When AgCrF<sub>8</sub>Li<sub>2</sub> [Cmmm] is calculated with HSE06, the sizes of the largest moments within atomic spheres (Cr) is 1.62 μB, the sizes of the largest moments within atomic spheres (Ag) is 0.59 μB and the sizes of the largest moments within atomic spheres (F) is 0.11 μB. When F<sub>7</sub>Rb<sub>3</sub>Zn [P4/mbm] is calculated with HSE06, the sizes of the largest moments within atomic spheres (Zn) is 0.41 μB and the sizes of the largest moments within atomic spheres (F) is 0.26 μB. We ran HSE06 on CdMn3Cl8 [R-3m] and found that its sizes of the largest moments within atomic spheres (Mn) is 4.51 μB. We ran HSE06 on Cs3PbCe3Te8 [R-3m] and found that its sizes of the largest moments within atomic spheres (Ce) is 1.01 μB and its sizes of the largest moments within atomic spheres (Te) is 0.18 μB. When Co<sub>2</sub>O<sub>12</sub>RuSr<sub>6</sub> [C2/m] is calculated with HSE06, the sizes of the largest moments within atomic spheres (Ru) is 1.64 μB, the sizes of the largest moments within atomic spheres (Co) is 1.64 μB and the sizes of the largest moments within atomic spheres (O) is 0.13 μB. When Co<sub>2</sub>O<sub>6</sub>Sr<sub>3</sub> [C2/m] is calculated with HSE06, the sizes of the largest moments within atomic spheres (Co) is 2.90 μB and the sizes of the largest moments within atomic spheres (O) is 0.22 μB. When F<sub>6</sub>NiPt [P-31c] is calculated with HSE06, the sizes of the largest moments within atomic spheres (Ni) is 1.76 μB. When CoCrCuO<sub>4</sub> [P4<sub>1</sub>22] is calculated with HSE06, the sizes of the largest moments within atomic spheres (Cr) is 2.43 μB and the sizes of the largest moments within atomic spheres (Cu) is 0.74 μB.